At the PET-MAD-S 1.6 (machine-learned potential) level, BeZnS2 [No. 160] shows a cell volume V (hexagonal axes) of 203.7 Å³ and a number of formula units Z of 3.
At the r²SCAN+rVV10 level, cesium dithionate [No. 186] shows a cell volume V (Z = 2) of 384.8 Å³.
At the PBEsol level, IrIn5 [No. 140] shows a cell volume V (24 atoms) of 532.0 Å³.
According to r2SCAN, Pu3Pb [Pm-3m] has a cell volume V of 111.7 Å³ and a number of formula units Z of 1.
At the r2SCAN level, LaCu4P3 [P4/nmm] shows a cell volume V (Z = 2) of 245.8 Å³.
According to r2SCAN, Zr3AlGe5 [Amm2] has a cell volume V (36 atoms) of 654.1 Å³.
According to LDA, BaSrMg4In2Ga2 [Amm2] has a cell volume V of 504.1 Å³ and a number of formula units Z of 2.
At the r²SCAN+rVV10 level, Sr2AgBi [No. 225] shows a cell volume V (16 atoms) of 507.8 Å³.
At the r²SCAN+rVV10 level, YScHfSe5 [C2] shows a cell volume V (32 atoms) of 840.6 Å³.
According to r2SCAN, strontium dicarbide-II [No. 15] has a cell volume V (12 atoms) of 231.1 Å³.
At the r2SCAN level, Y4PdPt3 [Pm] shows a cell volume V of 176.8 Å³ and a number of atoms in the cell of 8.
According to r2SCAN, Co2Rh4Be2Al3 [No. 139] has a cell volume V of 261.6 Å³ and a number of formula units Z of 2.
At the PBEsol level, MoFe3B4 [No. 8] shows a cell volume V of 272.0 Å³ and a number of atoms in the cell of 32.
At the LDA level, hafnium monosilicide [No. 225] shows a cell volume V of 144.7 Å³ and a number of formula units Z of 4.
At the PBE level, Nb2CSn MAX phase shows a cell volume V (8 atoms) of 129.4 Å³.
At the PET-MAD-S 1.6 (machine-learned potential) level, PbZnS2 [No. 160] shows a cell volume V (hexagonal axes, Z = 3) of 291.3 Å³ and a volume per atom of 24.28 Å³.
According to r2SCAN, Zr2MnSb3 [No. 115] has a cell volume V of 138.1 Å³ and a number of formula units Z of 1.
According to LDA, ordered PbTe0.5Se0.5 [No. 123] has a cell volume V (4 atoms) of 107.2 Å³.
At the LDA level, ordered Mg0.5Cd0.5Te [No. 166] shows a cell volume V (hexagonal axes, 12 atoms) of 316.8 Å³ and a volume per atom of 26.40 Å³.
According to r2SCAN, FeAlO2(OH)2 [No. 6] has a cell volume V (8 atoms) of 62.00 Å³.
According to PBEsol, dicobalt carbide [No. 58] has a cell volume V of 52.76 Å³, a number of formula units Z of 2 and a volume per atom of 8.793 Å³.
According to HSE06, K2GeO3 [Cmc21] has a cell volume V (Z = 4) of 438.2 Å³.
At the HSE06 level, CoCu3Ni [No. 8] (remark: doubtful: the cell isn't fully relaxed) shows a cell volume V of 121.0 Å³, a number of formula units Z of 2 and a volume per atom of 12.10 Å³.
At the HSEsol level, Cu7AgO4 [C2/m] shows a cell volume V (24 atoms) of 331.5 Å³.